Computed values

## Cs2K3OsO6 in C2/m, #12
DFT-r2SCAN results
volume of the unit cell (24 atoms): 465.6 Å³